Simulation summary

Task: estimate the r2SCAN with HSE06 band edges result for C on N's site in BeGeN2 (Pna21) (site 4a at 0.09 0.63 0.39, in equilibrium with the phases into which the crystal would decompose).
Answer: defect formation energy at the valence band maximum (q = +1) 2.87 eV, defect formation energy at the valence band maximum (q = 0) 3.23 eV and defect formation energy at the valence band maximum (q = -1) 4.82 eV

Q: What does r2SCAN+rVV10 with HSE06 band edges give for Pt vacancy in CsRbPtH2 (R3m) (in the growth that favours it most)?
A: The defect formation energy at the valence band maximum (q = +2) is -1.55 eV, the defect formation energy at the valence band maximum (q = +1) is -0.49 eV and the defect formation energy at the valence band maximum (q = 0) is 0.86 eV.

Task: estimate the r2SCAN+rVV10 with HSE06 band edges result for the point defect V_H in C₈H₂₀Cl₄N₂Pb (P2₁/c) (4e site (0.48, 0.71, 0.28), in equilibrium with the decomposition products of the host) (remark: further charges may be stable; By its imaginary polar vibration the perfect crystal would distort at 0 K, and these numbers are for the undistorted form).
Answer: defect formation energy at the valence band maximum (q = +1) 1.04 eV, defect formation energy at the valence band maximum (q = 0) 1.72 eV and defect formation energy at the valence band maximum (q = -1) 5.54 eV

Task: estimate the r2SCAN+rVV10 with HSE06 band edges result for the point defect Sb_Ge in high-temperature GeS₂ (Wyckoff position 4e (0.34, 0.5, 0.7), at the chemical potential limit most favorable to the defect).
Answer: defect formation energy at the valence band maximum (q = +1) -0.42 eV, defect formation energy at the valence band maximum (q = 0) 1.16 eV and defect formation energy at the valence band maximum (q = -1) 3.20 eV

Q: What does r2SCAN+rVV10 with HSE06 band edges give for Te vacancy in ScSb3Te6 (R-3m) (site 6c at 0 0 0.21, in the growth that favours it most) (remark: further charges may be stable)?
A: The defect formation energy at the valence band maximum (q = +2) is 0.19 eV and the defect formation energy at the valence band maximum (q = 0) is 1.33 eV.

Task: estimate the r2SCAN with HSE06 band edges result for Ta vacancy in Ba2LaTaO6 (C2/m) (in the growth that favours it most) (remark: further charges may be stable).
Answer: defect formation energy at the valence band maximum (q = +3) 1.28 eV, defect formation energy at the valence band maximum (q = +2) 2.09 eV, defect formation energy at the valence band maximum (q = +1) 4.44 eV, defect formation energy at the valence band maximum (q = 0) 6.02 eV, defect formation energy at the valence band maximum (q = -1) 7.78 eV and defect formation energy at the valence band maximum (q = -3) 11.91 eV

Task: estimate the r2SCAN with HSE06 band edges result for the point defect V_In in Sc₄In₂O₉ (P3̄c1) (Δμ at the growth limit of lowest defect ΔH_f).
Answer: defect formation energy at the valence band maximum (q = +2) 3.52 eV, defect formation energy at the valence band maximum (q = +1) 4.61 eV, defect formation energy at the valence band maximum (q = 0) 5.83 eV, defect formation energy at the valence band maximum (q = -2) 8.35 eV and defect formation energy at the valence band maximum (q = -3) 10.18 eV

Task: estimate the r2SCAN+rVV10 with HSE06 band edges result for the point defect Cl_Se in AgGaP₂Se₆ (P3̄1c) (Δμ at the growth limit of lowest defect ΔH_f) (remark: further charges may be stable).
Answer: defect formation energy at the valence band maximum (q = +1) 0.17 eV and defect formation energy at the valence band maximum (q = -1) 1.94 eV